MACE-MPA-0 (machine-learned potential) run on InGeTe3 [P2_1/m, No. 11] (remark: doubtful: it relaxed to a cell whose proportions differ from the given one's by over 8%) finished: cell volume V (10 atoms) = 334.6 Å³
MACE-MPA-0 (machine-learned potential) run on Zn5SSe3Te [R3m] finished: cell volume V (hexagonal axes) = 723.9 Å³, number of formula units Z = 3, volume per atom = 24.13 Å³
PBEsol run on AuAl [Cmmm] finished: cell volume V (Z = 2) = 66.28 Å³, volume per atom = 16.57 Å³
HSE06+D3(BJ) run on C16H10CdN4O2 [P-1, No. 2] finished: cell volume V (33 atoms) = 334.7 Å³
r²SCAN+rVV10 run on Rb4CdCl6 [R-3c, No. 167] finished: cell volume V (hexagonal axes) = 2037 Å³, number of atoms in the cell = 66
PBE+U run on Lu2Gd2C7 [P2_1/c, No. 14] finished: cell volume V = 315.3 Å³, number of atoms in the cell = 22
r²SCAN run on LaCm4N5 [I4, No. 79] finished: cell volume V = 331.8 Å³, number of atoms in the cell = 20, volume per atom = 16.59 Å³
HSE06 run on IrCu4Ag4 [I4/mmm, No. 139] finished: cell volume V (Z = 2) = 265.3 Å³
vdW-DF2 run on TaSiC2 [P-4m2, No. 115] finished: cell volume V = 52.65 Å³, number of formula units Z = 1
PET-OMat-S (machine-learned potential) run on AuCuSnBi [P3m1, No. 156] finished: cell volume V = 91.71 Å³, number of formula units Z = 1
PBEsol run on InGaN2 [R3m, No. 160] finished: cell volume V (hexagonal axes) = 160.3 Å³, number of formula units Z = 3
HSE06 run on GdPdZn2Al [Imm2, No. 44] finished: cell volume V = 188.5 Å³, number of atoms in the cell = 10, volume per atom = 18.85 Å³
r²SCAN run on Mg5Rh4Cu [P4/mmm, No. 123] finished: cell volume V (Z = 1) = 148.1 Å³, volume per atom = 14.81 Å³
LDA run on CdIn2SnO6 [P-6m2, No. 187] finished: cell volume V = 132.7 Å³, number of atoms in the cell = 10
PBEsol run on Ti3Zn [I4/mmm, No. 139] finished: cell volume V = 124.7 Å³, number of atoms in the cell = 8, volume per atom = 15.58 Å³
PBEsol run on Zr3NiCu2Al3 [P-62m, No. 189] finished: cell volume V (9 atoms) = 143.7 Å³